Ba3PdCd3 in C2/m, #12, (001) facet by DFT (r2SCAN) => γ_surf 0.5 J m⁻²
Rb2GeS3 in C2/m, electrons by r2SCAN with spin–orbit coupling => Seebeck coefficient at 600 K and a carrier concentration of 1e+18 cm⁻³ -622 μV/K, Seebeck coefficient at 600 K and a carrier concentration of 1e+19 cm⁻³ -424 μV/K, Seebeck coefficient at 600 K and a carrier concentration of 1e+20 cm⁻³ -233 μV/K, Seebeck coefficient at 600 K and a carrier concentration of 1e+21 cm⁻³ -73 μV/K
La2AsTe in R-3m by WC => DOS within ~0.2 eV of E_F 0.467 states/eV per atom, Fermi-surface average of v_F 5.092 10⁵ m/s
TaCoB4 in P6/mmm, #191 by DFT (r2SCAN) => elastic constant C11 649 GPa, elastic constant C12 155 GPa, elastic constant C13 211 GPa, elastic constant C33 334 GPa, elastic constant C44 144 GPa
La3Ni3Ge2 in Cmcm, #63 by DFT (r2SCAN) => average partial charge on lanthanum by Bader partitioning 1.40 e, average partial charge on nickel by Bader partitioning -0.74 e, average partial charge on germanium by Bader partitioning -1.00 e
TaP2O7 in P21, #4 by hybrid DFT (HSE06) => calculated smallest direct gap 1.74 eV
YCu in P63/mmc, #194 by hybrid DFT (HSE06) => lowest zone-centre optic mode frequency (negative when imaginary) 12.28 cm-1
Re4Si7 in Cm, #8 by MS2 => ΔE_f -0.3 eV atom⁻¹